Calculated properties

crystal, space group, expt., functional, result
Rb2RhI2Br4, Fmmm, -, r2SCAN+rVV10, energy above the convex hull 57 meV per atom; cohesive energy 2.88 eV atom⁻¹; density of states at the Fermi level 0.40 per eV per atom; unrenormalised electronic heat capacity coefficient 8.46 mJ/(mol K²); theoretical density 4.80 g/cc; ΔEf with SOC -1.068 eV atom⁻¹
LaPt3Al2, P6/mmm, -, r²SCAN, energy above the convex hull 0.0 meV per atom; cohesive energy 5.88 eV atom⁻¹; density of states at the Fermi level 0.31 per eV per atom; unrenormalised electronic heat capacity coefficient 4.38 mJ/(mol K²); theoretical density 11.87 g/cc; ΔEf with SOC -1.171 eV atom⁻¹
Li2MnAsO6, C2, -, r2SCAN+U, energy above the convex hull 158 meV per atom; density of states at the Fermi level 0.19 per eV per atom; unrenormalised electronic heat capacity coefficient 4.4 mJ/(mol K²); theoretical density 4.05 g/cc
YMg11Pt, C2/m, -, r²SCAN, energy above the convex hull 36 meV per atom; cohesive energy 2.40 eV atom⁻¹; density of states at the Fermi level 0.49 per eV per atom; unrenormalised electronic heat capacity coefficient 15.1 mJ/(mol K²); theoretical density 3.21 g/cc; ΔEf with SOC -0.196 eV atom⁻¹
L12 Ni3Ga, -, Sommerfeld coefficient 24 mJ/(mol K²) (Cu3Au type), r²SCAN, energy above the convex hull 0.0 meV per atom; cohesive energy 4.48 eV atom⁻¹; density of states at the Fermi level 0.52 per eV per atom; unrenormalised electronic heat capacity coefficient 4.92 mJ/(mol K²); theoretical density 9.21 g/cc
ZrRhPdIn, F-43m, -, r²SCAN, energy above the convex hull 40 meV per atom; cohesive energy 5.17 eV atom⁻¹; density of states at the Fermi level 0.65 per eV per atom; unrenormalised electronic heat capacity coefficient 6.16 mJ/(mol K²); theoretical density 9.91 g/cc
Lu5Ni2In4, Pbam, -, r²SCAN, energy above the convex hull 0.0 meV per atom; cohesive energy 4.26 eV atom⁻¹; density of states at the Fermi level 0.51 per eV per atom; unrenormalised electronic heat capacity coefficient 13.3 mJ/(mol K²); theoretical density 10.06 g/cc
CsIn2ZrCl8, P-1, -, r2SCAN+rVV10, energy above the convex hull 74 meV per atom; cohesive energy 3.67 eV atom⁻¹; density of states at the Fermi level 0.25 per eV per atom; unrenormalised electronic heat capacity coefficient 7.1 mJ/(mol K²); theoretical density 3.33 g/cc
SnBi3, Pmmn, -, r2SCAN+rVV10, energy above the convex hull 61 meV per atom; cohesive energy 2.72 eV atom⁻¹; density of states at the Fermi level 0.42 per eV per atom; unrenormalised electronic heat capacity coefficient 3.96 mJ/(mol K²); theoretical density 9.26 g/cc; ΔEf with SOC 0.078 eV atom⁻¹
ScGa, Pm-3m, -, r²SCAN, energy above the convex hull 52 meV per atom; cohesive energy 4.07 eV atom⁻¹; density of states at the Fermi level 0.39 per eV per atom; unrenormalised electronic heat capacity coefficient 1.86 mJ/(mol K²); theoretical density 5.11 g/cc
FeCoAlSi, F-43m, -, r²SCAN, energy above the convex hull 20 meV per atom; cohesive energy 4.81 eV atom⁻¹; density of states at the Fermi level 0.21 per eV per atom; unrenormalised electronic heat capacity coefficient 2.00 mJ/(mol K²); theoretical density 6.60 g/cc
Ti3TcRh2, P4/mmm, -, r²SCAN, energy above the convex hull 5 meV per atom; cohesive energy 6.00 eV atom⁻¹; density of states at the Fermi level 0.59 per eV per atom; unrenormalised electronic heat capacity coefficient 8.40 mJ/(mol K²); theoretical density 8.41 g/cc